Computed values

According to PBEsol, inverse perovskite Sr₃NSb has a Poisson's ratio (Hill average) of 0.177, a longitudinal speed of sound in a polycrystal of 4.651 km/s, a transverse speed of sound in a polycrystal of 2.913 km/s and an elastic Debye temperature of 318.4 K.